We ran GGA-PBE on La2FeAlO6 in P4/mmm, tetragonal (remark: another spin order may be lower) and found that its net magnetic moment is 2.50 μB per formula unit.

We ran r²SCAN on Ca2MoO5 in C2, monoclinic and found that its total spin moment is 0.00 μB per formula unit.

We ran r²SCAN on Na2NiScO4 in P-1, triclinic (remark: the magnetic order is undecided) and found that its net magnetic moment per formula unit is 0.00 μB.

When Cu2ZnSnO4 in P-3m1, trigonal is calculated with GGA-PBEsol (remark: doubtful; another spin order may be lower), the magnetic moment is 0.57 μB/formula unit.

We ran r²SCAN on CuNi4O5 in C2/m and found that its total magnetic moment per formula unit is 0.00 μB.

When Mg2HfBr6 in P3m1, trigonal is calculated with r2SCAN+rVV10, the magnetic moment is 0.00 μB/formula unit.

When B2O3 in P6_3/mcm, hexagonal is calculated with r2SCAN+rVV10, the magnetic moment is 0.00 μB per formula unit.

We ran r2SCAN+rVV10 on MgBe3Se4 in P-43m, cubic and found that its net moment is 0.00 μB per formula unit.